| crystal | space group | theory | result |
|---|---|---|---|
| rhombohedral perovskite LaGaO3 | - | r²SCAN | volume of the conventional unit cell (hexagonal axes) 353.7 Å³; number of atoms in the cell 30 |
| Nb2AlC | Cm | PET-MAD-S 1.6 (machine-learned potential) | volume of the unit cell (8 atoms) 116.3 Å³; volume per atom 14.54 Å³ |